MACE-MPA-0 (machine-learned potential) run on ordered Cd₀.₄Hg₀.₂Mg₀.₄S (space group R3m) (remark: without LO-TO splitting) finished: highest zone-center phonon frequency = 360 cm-1